Simulation summary

| formula | space group | method | result |
|---|---|---|---|
| ZrV2O4 | No. 91 | r2SCAN+U | conventional cell volume (28 atoms) 325.4 Å³; volume per atom 11.62 Å³ |
| GaSn2Sb | Pmm2 | r2SCAN+rVV10 | unit-cell volume 101.6 Å³; number of formula units Z 1 |
| Cu3AuTe2 | No. 214 | SevenNet-0 (machine-learned potential) | cell volume 958.3 Å³; number of atoms in the cell 48 |
| Sn2ScTaO6 | Fm-3m | MACE-MPA-0 (machine-learned potential) | unit-cell volume 545.9 Å³; number of formula units Z 4 |
| YGeS | No. 129 | r2SCAN+D3(BJ) | unit-cell volume 123.6 Å³; number of formula units Z 2 |
| PbSb2O6-type CaSb2O6 | - | MACE-MPA-0 (machine-learned potential) | unit cell volume 125.0 Å³; number of atoms in the cell 9; volume per atom 13.89 Å³ |
| In4P2AsSb | Pm | PBE+D3(BJ) | conventional cell volume 227.4 Å³; number of atoms in the cell 8; volume per atom 28.43 Å³ |
| SnSi6C | No. 8 | DFT (PBEsol) | volume of the conventional unit cell (16 atoms) 292.6 Å³; volume per atom 18.29 Å³ |
| CuSiAsTe | No. 160 | DFT (r2SCAN) | volume of the unit cell (hexagonal axes) 280.9 Å³; number of atoms in the cell 12; volume per atom 23.41 Å³ |
| FeB-type HfSi | - | RPBE | unit cell volume (Z = 4) 139.9 Å³; volume per atom 17.49 Å³ |
| Cd3Zn5S8 | No. 156 | Stillinger-Weber (force field) | unit cell volume 344.7 Å³; number of formula units Z 1; volume per atom 21.55 Å³ |
| CoAg4Cu3 | No. 6 | DFT (PBEsol) | unit cell volume (Z = 1) 112.0 Å³; volume per atom 14.00 Å³ |
| half-Heusler HfIrBi | No. 216 | DFT (r2SCAN) | conventional cell volume (Z = 4) 264.2 Å³; volume per atom 22.02 Å³ |
| double perovskite Sr2AlNbO6 | - | hybrid DFT (HSE06) | unit cell volume (Z = 4) 469.2 Å³; volume per atom 11.73 Å³ |
| Na | No. 229 | MS2 | cell volume 76.75 Å³; number of atoms in the cell 2 |
| Cr47SnC48 | P-62m | DFT (r2SCAN) | unit cell volume 794.9 Å³; number of formula units Z 1 |
| Sn2Si | I41/amd | DFT (LDA) | cell volume V (12 atoms) 267.5 Å³ |
| Fe2Co2Pd3Ni | P2/m | EAM (force field) | cell volume V 102.3 Å³; number of atoms in the cell 8 |
| NaBa2O | No. 67 | DFT (PBE) | cell volume 712.8 Å³; number of formula units Z 4 |
| Nd2Pd2Ag | No. 127 | DFT (r2SCAN) | unit cell volume (Z = 2) 231.3 Å³ |
| Y2HfP3 | No. 164 | PET-OMAD-S (machine-learned potential) | volume of the conventional unit cell 121.0 Å³; number of atoms in the cell 6; volume per atom 20.17 Å³ |
| LiGaH4 | No. 63 | DFT (PBEsol) | unit cell volume 253.7 Å³; number of atoms in the cell 24; volume per atom 10.57 Å³ |
| CrNbO4 | No. 63 | SevenNet-0 (machine-learned potential) | unit-cell volume 320.3 Å³; number of atoms in the cell 24 |
| V2AlB6 | No. 191 | DFT (PBEsol) | volume of the conventional unit cell 70.47 Å³; number of formula units Z 1; volume per atom 7.830 Å³ |